Computed values

Formula & Space group & System & Method & Remark & Result \\
\hline
CuAu-I ordered GaInAs2 & P-4m2 & indium-site silicon (SiIn), an ordered alloy & HSE06 hybrid DFT & shallow levels aren't counted & only stable charge 1 e \\
AlGaN2 & Pmc2_1 & mobile electrons & r²SCAN + SOC & - & Seebeck coefficient at 900 K (doping 1e+18 per cm³) -464 μV/K; Seebeck coefficient at 900 K (doping 1e+19 per cm³) -270 μV/K; Seebeck coefficient at 900 K (doping 1e+20 per cm³) -106 μV/K \\